| Crystal | Space group | Functional | Incompressibility [GPa] |
|---|---|---|---|
| CmTiO$_{3}$ | No. 62 | r2SCAN meta-GGA | 189 |
| PdLaAs | No. 194 | r2SCAN meta-GGA | 99 |
| Zn$_{2}$MgCa$_{3}$N$_{2}$P$_{2}$ | No. 6 | PET-OMat-S (machine-learned potential) | 61 |
| SnCu$_{2}$Ca | No. 123 | HSE06 hybrid DFT | 58 |
| Bi$_{2}$AgSe$_{3}$Cl | No. 12 | r2SCAN+rVV10 | 37 |
| IrRh$_{6}$Ti | No. 225 | r2SCAN meta-GGA | 281 |
| Ba5Sm8Mn4O21 | I4/m | r2SCAN+U | 120 |
| dihafnium silicide | No. 189 | r2SCAN meta-GGA | 145 |